Computed values

- LaYPd₂ (space group Pm): DFT-PBEsol volume of the unit cell 91.96 Å³, number of atoms in the cell 4
- InAlAsSb (space group R3m): DFT-PBEsol volume of the unit cell (hexagonal axes, 24 atoms) 686.6 Å³